Simulation summary

Formula; Symmetry; Method; Debye temperature from elastic constants [K]
HfPbSi₂CGe₃; Cm, monoclinic; PBEsol; 260.7
MoZrCrRu; P4mm, tetragonal; PBEsol; 389.5